Formula, Space group, Case, Method, Remark, Result
WSe3, P1, -, r2SCAN+rVV10, -, calculated bandgap 1.2 eV
monoclinic VO₃, C2/m, -, r2SCAN+rVV10, -, separation of the two highest valence bands in the VBM spin channel 0.04 eV
orthorhombic CaPd₄B, Pnma, -, DFT-r2SCAN, -, Fermi-level DOS projected onto Ca 3d orbitals (per eV per Ca atom) 0.17; Fermi-level DOS projected onto Pd 4d orbitals (per eV per Pd atom) 0.17; Fermi-level DOS projected onto B 2p orbitals (per eV per B atom) 0.28
TiSe on top of Si(110), -, -, DFT-r2SCAN, -, interfacial energy σ 1.37 J/m²
Sn(100) bonded to Ga₂O₃(100) (β-gallia type), -, -, r2SCAN+rVV10 with HSE06 band edges, -, n-type Schottky barrier height 0.49 eV
monoclinic Tl₂Cr₃S₆, C2/m, -, DFT-r2SCAN, -, Tl 6s orbital occupancy per atom 1.8; barycentre of the filled part of the Tl 6s band referenced to the Fermi energy -4.65 eV; Tl 6p orbital occupancy per atom 1.0; Cr 3d orbital occupancy per atom 4.7; barycentre of the filled part of the Cr 3d band referenced to the Fermi energy -2.12 eV; S 3p orbital occupancy per atom 4.6
trigonal Ta₃Te₂Se₄, P3m1, -, r2SCAN+rVV10, -, ρ_calc 8.30 g/cm³
monoclinic Na₃Cd₂AsO₆, C2/m, "O vacancy defect, 4i, frac. coords. 0.29 0 0.7, growth conditions minimizing the defect's E_form", r2SCAN with HSE06 band edges, further charges may be stable, defect formation energy of the +2 charge state for EF at the valence band edge -2.65 eV; defect formation energy of the +1 charge state for EF at the valence band edge -0.79 eV; defect formation energy of the 0 charge state for EF at the valence band edge 1.15 eV
hexagonal ErCo(CN)₆, P6₃/mmc, -, DFT-r2SCAN, -, Er 5d orbital occupancy per atom 1.2; band center ε_5d − E_VBM of occupied Er states -3.40 eV; Co 3d orbital occupancy per atom 7.6; band center ε_3d − E_VBM of occupied Co states -1.66 eV; C 2p orbital occupancy per atom 2.4; band center ε_2p − E_VBM of occupied C states -2.75 eV
"glassy Ge–Te–Se (50 at.% Ge, 21 at.% Te and 29 at.% Se)", -, -, r2SCAN+rVV10, a learned potential made the glass; this method failed its lab check; its conductivities tend to be low, diffuson thermal conductivity (Allen-Feldman) at room temperature 0.185 W/mK; thermal diffusivity coefficient at room temperature 0.130 mm²/s
SrZnO2, Pnma, -, DFT-r2SCAN, -, ρ_calc 5.59 g/cm³; decomposition energy (negative if stable) -13 meV/atom; E_coh per atom 4.56 eV atom⁻¹
HfV2MoN2, Imm2, -, PET-OMAD-S (machine-learned potential), doubtful: it relaxed to a cell whose proportions differ from the given one's by over 8%, volume 12 Å³/atom